Calculated properties

Within r²SCAN, LiIO3 (P63) (remark: signs depend on the cell's orientation) is found to have a d33 coefficient for second-harmonic generation of -6.89 pm/V and a d31 coefficient for second-harmonic generation of -6.51 pm/V.
ZnMn₂ (I4/mmm) was studied in r²SCAN, where its C11 equals 118 GPa, its C12 equals 92.7 GPa, its C13 equals 61.3 GPa, its C33 equals 94.1 GPa, its C44 equals 95.0 GPa and its C66 equals 108 GPa.
Within r²SCAN, In₃Ti₂Sc₄N₃ (C2/c) is found to have a DOS at the Fermi level of 0.40 per eV per atom.
AuPtNb₆ (Pm-3) was studied in r²SCAN, where its interband part of Im ε(ω) at a photon energy of 0.5 eV equals 121, its interband part of Im ε(ω) at a photon energy of 0.75 eV equals 83, its interband part of Im ε(ω) at a photon energy of 1 eV equals 67, its interband part of Im ε(ω) at a photon energy of 1.25 eV equals 49, its interband part of Im ε(ω) at a photon energy of 1.5 eV equals 45 and its interband part of Im ε(ω) at a photon energy of 2 eV equals 31.
Within HSE, C₈H₁₂N₆O₆ (P2₁/c) is found to have a computed min. direct gap of 1.51 eV and a computed Eg (with SOC) of 1.51 eV.
Mo₄NbHf (Cmmm) was studied in r²SCAN, where its ρλ figure of merit along the worst transport axis equals 14.9 ×10⁻¹⁶ Ω m².
Within r²SCAN, Pd₄TiZr (Cmcm) is found to have an interband part of Im ε(ω) at a photon energy of 0.5 eV of 63, an interband part of Im ε(ω) at a photon energy of 0.75 eV of 38, an interband part of Im ε(ω) at a photon energy of 1 eV of 31, an interband part of Im ε(ω) at a photon energy of 1.25 eV of 27, an interband part of Im ε(ω) at a photon energy of 1.5 eV of 24 and an interband part of Im ε(ω) at a photon energy of 2 eV of 20.
Within GGA-PBEsol, SnRu₃Cr₂ (P4/mmm) is found to have a N(E) within ~0.2 eV of EF of 1.112 states/eV per atom, a degree of spin polarisation around EF of 34.85 %, a maximum atom-resolved spin moment of 1.387 Bohr magnetons, an E_MCA (positive: easy axis, negative: easy plane) of 0.056 meV/atom, a Ku of 0.642 MJ/m³ and an orbital magnetic moment of the most magnetic element of 0.019 Bohr magnetons.